Computed values

When Os3Si in Fm-3m is calculated with DFT (PBEsol), the unit cell volume (Z = 4) is 219.9 Å³.
We ran hybrid DFT (HSE06) on LiBaInAs2 in I-4m2 and found that its unit cell volume (10 atoms) is 251.0 Å³ and its volume per atom is 25.10 Å³.
We ran DFT (PBEsol) on Ag3Zn in Pm-3m and found that its cell volume is 63.96 Å³ and its number of formula units Z is 1.
When LaAuZn2Ga in I-4m2 is calculated with DFT-LDA, the unit-cell volume is 189.8 Å³ and the number of atoms in the cell is 10.
We ran DFT (PBE) on LiBS2 in Pna2_1 and found that its unit-cell volume is 241.1 Å³ and its number of formula units Z is 4.
When GeSnSi4N8 in P1 is calculated with DFT (PBEsol), the volume of the unit cell is 150.1 Å³ and the number of formula units Z is 1.
We ran r2SCAN+U+rVV10 on CdMnCl6 in R-3m and found that its cell volume (hexagonal axes, 24 atoms) is 832.1 Å³.
When RbAuCl4 in C2/c is calculated with RPBE, the conventional cell volume (Z = 4) is 919.2 Å³ and the volume per atom is 38.30 Å³.